Simulation summary

DFT-r2SCAN predicts that Sr2Ir3O9 (space group I23) has an enthalpy of formation of -1.59 eV per atom. r²SCAN with HSE06 band edges gives a Mg-on-Lu substitution (MgLu) in lutetium gallium garnet (space group Ia-3d, cubic) (remark: further charges may be stable) a charge-state transition level (0/1−) referenced to the VBM of 1.25 eV and a charge-state transition level (0/1−) under the CBM of 3.96 eV. r²SCAN+U gives SrCuCoF6 (space group C2, monoclinic) an E_above_hull of 47 meV per atom and a theoretical density of 4.20 g/cm3. r²SCAN+rVV10 gives Ba2AgP (space group R3m, rhombohedral) a computed min. direct gap of 1.12 eV. r²SCAN+rVV10 gives BaNbO3 (space group Cmcm, orthorhombic) an enthalpy of formation of -3.04 eV per atom. DFT-r2SCAN gives CuZr4Se4S4 (space group F-43m, cubic) a modulus of elasticity in shear of 32.9 GPa, a Young's modulus (Y) of 84.2 GPa, a Poisson's ratio ν of 0.28, a theoretical density of 4.92 g/cm3, a bulk modulus of 64.1 GPa and an A^U of 0.17. r²SCAN+U shifted to the HSE06 gap gives Ba4CoNbO8 (space group Cmmm, orthorhombic) a refractive index in the long-wavelength limit of 2.08, a high-frequency dielectric constant of 4.32, a refractive index at 589 nm of 2.15, a birefringence in the long-wavelength limit of 0.113, a Δn(589 nm) of 0.151 and an Abbe value of 19. r²SCAN+rVV10 and r²SCAN gives KBiS2 (space group R-3m) an electron polaron coupling constant α of 1.56, an electron polaron stabilization energy of 43 meV, a polaron-renormalized electron effective mass of 0.39 m₀, a hole polaron coupling constant (Froehlich alpha) of 4.08, a hole-polaron binding energy E_b of 116 meV and an average ħω_LO of 27 meV.